{"formula": "alpha-PbO2-type SnO2", "sg": "Pbcn", "xc": "rigid-ion Morse (force field)", "volume of the unit cell [Å³]": 142.2, "number of formula units Z": 4}